Computed values

Ge2TeSe [Pmc21], (100) surface, ending in half a plane of GeTe over GeSe, from the bulk band edges by HSE06 -> E_vac − E_VBM 4.6 eV
calcium ferrite-type CaAl2O4 (1 0 0) surface by r2SCAN -> E_vac − E_VBM 3.4 eV
cubic perovskite cesium strontium fluoride (1 0 0) surface, CsF-terminated, with SrF2 beneath, from the bulk band edges by HSE06 -> E_vac − E_VBM 8.4 eV
lithium oxide (1 1 0) surface [P4_2/mnm], 9.1 Å slab by optB88-vdW -> E_vac − E_VBM 3.1 eV
MoO6TeZn (0 0 1) surface [P2_12_12], terminated by 2 O, with Mo beneath, from the bulk band edges by HSE06 -> E_vac − E_VBM 8.7 eV
CdK2Si2Ti (0 0 1) surface [P-4m2] by r2SCAN -> E_vac − E_VBM 1.7 eV
BaAgSeF [P4/nmm], (100) surface, 6.5 Å film by HSE06 -> E_vac − E_VBM 4.0 eV
AlN2Sc (0 1 0) surface [Pmc2_1], ScN-terminated, with Al beneath, from the bulk band edges by HSE06 -> E_vac − E_VBM 4.3 eV